DFT results

I4/mcm Ta2Ni(110) on C2/c CaGa4O7(20-1) / r2SCAN+rVV10 (remark: this method failed a lab check: work of separation) / W_sep 3.53 J/m^2
P63mc CdS(11-20) on I-42d CuInS2(101) / r2SCAN+rVV10 / W_sep 0.606 J/m^2 / shortest interatomic distance across the interface 2.52 Å / interface dipole Δ -0.161 eV
Pd5B2(201) [C2/c]/Cu(111) [Fm-3m] interface / r2SCAN+rVV10 / W_sep 3.17 J/m^2 / shortest interatomic distance across the interface 2.21 Å / work function of Pd5B2 minus that of Cu -0.0425 eV
CaF2(110) [Fm-3m]/ScAlN2(110) [Pmc21] [wurtzite (10-10)] interface, coincidence cell 2 / r2SCAN+rVV10 / W_sep 1.31 J/m^2 / shortest interatomic distance across the interface 1.84 Å / interface dipole Δ -1.51 eV
Fm-3m TiC(100) on I4/mcm Co2B(110) / r2SCAN+rVV10 / W_sep 3.58 J/m^2 / shortest interatomic distance across the interface 1.99 Å / work function of TiC minus that of Co2B -0.25 eV
HfN(100) [Fm-3m]/ScN(100) [Fm-3m] interface / r2SCAN+rVV10 (remark: this method failed a lab check: work of separation) / W_sep 4.02 J/m^2
Ca3Ti2O7(110) [Cmc21]/Rb2Se(111) [Fm-3m] interface / r2SCAN+rVV10 / W_sep 0.476 J/m^2 / shortest interatomic distance across the interface 2.73 Å / interface dipole Δ 0.468 eV
In(001) [I4/mmm]/BaBr2(100) [Pnma] interface / r2SCAN+rVV10 (remark: this method failed a lab check: work of separation) / W_sep 0.241 J/m^2